DFT results

* CaC2-type yttrium dicarbide: PBE volume of the unit cell (Z = 2) 83.98 Å³
* Zr2Cd (I4/mmm): HSE06 volume of the unit cell 135.0 Å³, number of atoms in the cell 6